At the PET-MAD-S 1.6 (machine-learned potential) level, CdHgTe2 in P-4m2 shows a conventional cell volume of 141.4 Å³ and a number of atoms in the cell of 4. According to LDA, Al2SeS in P-6m2 has a conventional cell volume of 179.2 Å³ and a number of formula units Z of 2. At the PBEsol level, LaTi2BiO6 in I4mm, #107 shows a conventional cell volume (Z = 2) of 307.2 Å³. At the LDA level, GaBAsP in R3m shows a conventional cell volume (hexagonal axes) of 197.2 Å³, a number of atoms in the cell of 12 and a volume per atom of 16.44 Å³. According to AM05, TaNbSi2P2 in P4mm has a conventional cell volume of 88.44 Å³, a number of formula units Z of 1 and a volume per atom of 14.74 Å³. At the r2SCAN level, Ta4Si in P4/mcc, #124 shows a conventional cell volume of 173.9 Å³ and a number of atoms in the cell of 10. At the PET-OMat-S (machine-learned potential) level, Sn2Zn2S3Se in P3m1, #156 shows a conventional cell volume of 221.6 Å³ and a number of formula units Z of 1. At the r2SCAN level, Ca2Ga2O5 in Pbca shows a conventional cell volume (72 atoms) of 910.8 Å³ and a volume per atom of 12.65 Å³. At the revTPSS level, Mg2GeTe4 in I-42m, #121 shows a conventional cell volume of 486.4 Å³ and a number of atoms in the cell of 14. At the r2SCAN+rVV10 level, Hf6Zr3N in R-3m, #166 shows a conventional cell volume (hexagonal axes) of 1237 Å³, a number of atoms in the cell of 60 and a volume per atom of 20.62 Å³. According to r2SCAN+rVV10, Sc3RhO6 in R3, #146 has a conventional cell volume (hexagonal axes, 30 atoms) of 339.6 Å³ and a volume per atom of 11.32 Å³. According to HSE06, CuBe4O5 in Imma, #74 has a conventional cell volume of 594.4 Å³, a number of atoms in the cell of 80 and a volume per atom of 7.430 Å³.